r2SCAN+rVV10 predicts that KVCl3 (Pnma) has a net magnetic moment of 0.00 μB/formula unit.

r²SCAN predicts that WC (Fm-3m) has a net magnetic moment of 0.00 μB/formula unit.

r2SCAN+rVV10 predicts that RbTm5TeS7 (Cm) (remark: 4f moments left out) has a net magnetic moment of 0.00 μB/formula unit.

r2SCANh gives Bi2CdGeO6 (Pc) a net magnetic moment of 0.00 μB/formula unit.

LAK gives K5SiP3 (P21/c) a net magnetic moment of 0.00 μB/formula unit.

r2SCAN+rVV10 predicts that Si2P4O3F2 (P21) has a net magnetic moment of 0.00 μB/formula unit.

r2SCAN+rVV10 gives Cs2TlSb (Fm-3m) a net magnetic moment of 0.00 μB/formula unit.

r²SCAN gives Y6AgIn (I4/mmm) a net magnetic moment of 0.00 μB/formula unit.